Calculated properties

SrCaPu₂Te₄ in P2/m by r2SCAN+rVV10 → nearest neighbours (Pu–Te) 3.17 Å, nearest neighbours (Ca–Te) 3.20 Å, nearest neighbours (Sr–Te) 3.25 Å